First-principles data

## TbPd2Ge2 in I4/mmm
PBEsol results
remark: other calculations of this phase find no net moment
magnetic moment: 5.91 μB/formula unit

## orthorhombic YMnIn intermetallic in Pnma
r²SCAN results
net moment per formula unit: 0.00 μB